{"compound": "AgHfMgTi", "space_group": "Cmm2, #35", "method": "HSE06", "unit cell volume [Å³]": 156.0, "number of atoms in the cell": 8, "volume per atom [Å³]": 19.50}
{"compound": "Fe7Hg4In12Pr2", "space_group": "Cmmm, #65", "method": "GGA-PBE", "unit cell volume [Å³]": 1097, "number of formula units Z": 2}
{"compound": "BaO6Ru2Sr", "space_group": "Imm2, #44", "method": "OFR2", "unit cell volume [Å³]": 248.5, "number of formula units Z": 2, "volume per atom [Å³]": 12.43}
{"compound": "InGaSb2", "space_group": "P4/mmm", "method": "GGA-PBEsol", "unit cell volume [Å³]": 102.0, "number of atoms in the cell": 4}
{"compound": "Cd3Mg2S6Zn", "space_group": "P2/m, #10", "method": "GGA-PBEsol", "unit cell volume (Z = 1) [Å³]": 221.0}
{"compound": "Cu2S3Sn", "space_group": "Imm2, #44", "method": "HSE06", "unit cell volume (Z = 2) [Å³]": 244.2, "volume per atom [Å³]": 20.35}
{"compound": "L12 Al3Sc", "space_group": "Pm-3m, #221", "method": "BLYP", "unit cell volume [Å³]": 71.56, "number of atoms in the cell": 4}
{"compound": "ScFeNiGe2", "space_group": "I-4m2", "method": "GGA-PBEsol", "unit cell volume (10 atoms) [Å³]": 145.2}
{"compound": "AlNi2Si2", "space_group": "P-3m1, #164", "method": "GGA-PBEsol", "unit cell volume [Å³]": 62.53, "number of atoms in the cell": 5}
{"compound": "PTa", "space_group": "Cmcm, #63", "method": "SevenNet-0 (machine-learned potential)", "remark": "doubtful: it relaxed to a cell whose proportions differ from the given one's by over 8%", "unit cell volume (Z = 4) [Å³]": 123.0}
{"compound": "defect chalcopyrite Ga2Se4Zn", "method": "AM05", "unit cell volume (14 atoms) [Å³]": 336.0}
{"compound": "CdHg4Se3STe", "space_group": "C2221", "method": "Stillinger-Weber (force field)", "unit cell volume [Å³]": 1137, "number of formula units Z": 4}
{"compound": "Cl6InRbZn2", "space_group": "C2/c, #15", "method": "r2SCAN+rVV10", "unit cell volume (40 atoms) [Å³]": 1121}
{"compound": "Bi2S3Sb6Te9", "space_group": "Pm, #6", "method": "GGA-PBEsol", "unit cell volume (20 atoms) [Å³]": 630.9, "volume per atom [Å³]": 31.55}
{"compound": "Zr2SSe3", "space_group": "P-3m1", "method": "BEEF-vdW", "unit cell volume [Å³]": 325.8, "number of formula units Z": 2}
{"compound": "pyrite-type RuS2", "method": "PET-MAD (a learned potential that was trained on r2SCAN), at its own relaxed structure and not DFT's", "unit cell volume (Z = 4) [Å³]": 179.9, "volume per atom [Å³]": 14.99}
{"compound": "BrI2Rb3", "space_group": "P-3m1, #164", "method": "r²SCAN", "unit cell volume [Å³]": 284.9, "number of formula units Z": 1}
{"compound": "CdTe2Zn", "space_group": "Pmc21, #26", "method": "GGA-PBEsol", "unit cell volume [Å³]": 247.2, "number of formula units Z": 2}
{"compound": "CsCl-type AuSc", "method": "optB86b-vdW", "unit cell volume (Z = 1) [Å³]": 38.38}
{"compound": "Ba2SrFeN3", "space_group": "P-1", "method": "r²SCAN", "unit cell volume [Å³]": 1502, "number of atoms in the cell": 70, "volume per atom [Å³]": 21.45}
{"compound": "Cs2O8PbSe2", "space_group": "R-3m, #166", "method": "TM", "unit cell volume (hexagonal axes, Z = 3) [Å³]": 682.7}
{"compound": "Mg3O8Zn5", "space_group": "Pm, #6", "method": "PET-OMAD-S+D3(BJ) (machine-learned potential)", "unit cell volume [Å³]": 185.9, "number of formula units Z": 1, "volume per atom [Å³]": 11.62}
{"compound": "Cd6HgTe7", "space_group": "R3, #146", "method": "r2SCAN+rVV10", "unit cell volume (hexagonal axes, Z = 3) [Å³]": 1454}
{"compound": "Al3Au2Ca", "space_group": "C2/m, #12", "method": "r²SCAN", "unit cell volume [Å³]": 696.6, "number of atoms in the cell": 36}
{"compound": "cubic antiperovskite Ba3NSn", "method": "PET-OMAD-S (machine-learned potential)", "unit cell volume [Å³]": 165.0, "number of atoms in the cell": 5, "volume per atom [Å³]": 32.99}
{"compound": "La4PdZn", "space_group": "P4/mcc, #124", "method": "PET-OMAD-S (machine-learned potential)", "unit cell volume (Z = 2) [Å³]": 345.0}
{"compound": "GeSSc4Se2", "space_group": "P2/m, #10", "method": "MACE-MPA-0 (machine-learned potential)", "unit cell volume [Å³]": 159.5, "number of formula units Z": 1, "volume per atom [Å³]": 19.93}
{"compound": "Al4As4InP", "space_group": "R3m, #160", "method": "r²SCAN", "unit cell volume (hexagonal axes) [Å³]": 702.9, "number of formula units Z": 3}
{"compound": "AsFeNi2O6", "space_group": "R3, #146", "method": "MACE-MPA-0 (machine-learned potential)", "unit cell volume (hexagonal axes) [Å³]": 300.7, "number of atoms in the cell": 30}
{"compound": "AlB2GaIn2N6", "space_group": "P1, #1", "method": "LDA", "unit cell volume [Å³]": 130.0, "number of formula units Z": 1}
{"compound": "BiO6ScSn2", "space_group": "Imm2, #44", "method": "MACE-MPA-0+D3(BJ) (machine-learned potential)", "unit cell volume (Z = 2) [Å³]": 306.0, "volume per atom [Å³]": 15.30}
{"compound": "Nb2SeTe2", "space_group": "C2/m, #12", "method": "r²SCAN", "unit cell volume (Z = 4) [Å³]": 472.8}